Simulation summary

BaHfF6 (barium hexafluorohafnate) (R-3) / DFT-r2SCAN / centroid of the occupied Ba p-projected density of states -8.14 eV / energy gap from the top of the Ba p band up to the bottom of the F p band 4.70 eV